Computed values

formula & space group & theory & remark & result \\
\hline
SrMn2Sb2 & P-3m1 & DFT (PBEsol) & not the ground state & unit-cell volume (Z = 1) 124.1 Å³ \\
Zn$_{4}$S$_{3}$Se & Pm & Stillinger-Weber (force field) & - & volume of the conventional unit cell 165.9 Å³; number of formula units Z 1 \\
barium metaniobate (BaNb$_{2}$O$_{6}$) & P4/mmm & DFT (PBEsol) & - & volume of the conventional unit cell 126.3 Å³; number of formula units Z 1 \\
Rh$_{6}$Nb$_{2}$B & Fm$\bar{3}$m & DFT (r2SCAN) & - & cell volume 495.4 Å³; number of atoms in the cell 36 \\
tellurium dioxide (TeO$_{2}$) & P4$_{3}$2$_{1}$2 & MACE-MPA-0 (machine-learned potential) & - & conventional cell volume (Z = 4) 193.3 Å³; volume per atom 16.11 Å³ \\
TaO$_{4}$Cl & P321 & r2SCAN+rVV10 & - & cell volume V (Z = 3) 299.3 Å³ \\
SnInTi & Cmcm & DFT (r2SCAN) & - & unit cell volume 248.5 Å³; number of atoms in the cell 12; volume per atom 20.70 Å³ \\
karrooite (magnesium dititanate) & - & DFT (r2SCAN) & - & unit cell volume (32 atoms) 362.2 Å³; volume per atom 11.32 Å³ \\
PdCo3 & Cmmm & MACE-MPA-0 (machine-learned potential) & - & unit-cell volume 97.79 Å³; number of atoms in the cell 8 \\
AlRhTi & P3m1 & DFT (PBE) & - & cell volume V 46.26 Å³; number of formula units Z 1 \\
C6H4LiNO3 & C2/c & r2SCAN+rVV10 & - & volume of the conventional unit cell 1204 Å³; number of atoms in the cell 120 \\
AlGa$_{2}$N$_{3}$ & R3 & DFT (r2SCAN) & - & volume of the unit cell (hexagonal axes) 399.0 Å³; number of atoms in the cell 36 \\